{"formula": "BaNi2Ge", "sg": "Pmmn", "xc": "r2SCAN", "width of hyperbolic range [eV]": 0.14, "mean interband ε2 from 800 to 2500 nm": 22}
{"formula": "Sn5ZnSe3Te3", "sg": "P3m1", "xc": "PET-MAD-S 1.6 (machine-learned potential)", "volume [Å³/atom]": 35.8}
{"formula": "tetragonal BiOCl", "sg": "P4/nmm", "case": "C at the O position (C_O)", "xc": "r2SCAN+rVV10 with HSE06 band edges", "remark": "further charges may be stable", "transition level above valence band (+4/+3) [eV]": 1.44, "transition level below conduction band (+4/+3) [eV]": 2.14, "transition level above valence band (+3/+2) [eV]": 1.92, "transition level below conduction band (+3/+2) [eV]": 1.66, "transition level above valence band (+2/-2) [eV]": 2.18, "transition level below conduction band (+2/-2) [eV]": 1.40}
{"formula": "K2NiNp3O12", "sg": "C2/m", "xc": "HSE06", "calculated least direct gap [eV]": 2.82}
{"formula": "GeInF5", "sg": "C2/c", "xc": "HSE06+BSE", "binding energy of the lowest direct exciton [eV]": 1.146, "refractive index at 589 nm with excitons": 1.785}
{"formula": "NiTi on amorphous Al2O3", "xc": "r2SCAN with HSE06 band edges", "remark": "a learned potential made the glass; doubtful", "hole barrier [eV]": 4.51}
{"formula": "RbLi2I2Br", "sg": "Pnma", "xc": "r2SCAN+rVV10", "bulk modulus [GPa]": 12}
{"formula": "Co2(SeO3)Cl2", "sg": "P21/m", "xc": "r2SCAN+U+rVV10", "electron mass (along b) [m_e]": 7.8, "electron mass (at 18° from the normal to the ab plane) [m_e]": 49}